DFT results

a model fitted to full electron-phonon transport (PBEsol, on bands fitted to HSE06's) predicts that Al2 Mg1 N4 Si1 (space group Pmn2_1, orthorhombic) (carriers: holes) has a peak directionally averaged thermoelectric power factor for holes, predicted by a model fit to full matrix elements of 14 μW/(cm K²).
a model fitted to full electron-phonon transport (PBEsol, on bands fitted to HSE06's, with spin-orbit coupling) gives alpha-GeTe (space group R3m) (carriers: holes) (remark: not converged) a peak directionally averaged thermoelectric power factor for holes, predicted by a model fit to full matrix elements of 66 μW/(cm K²).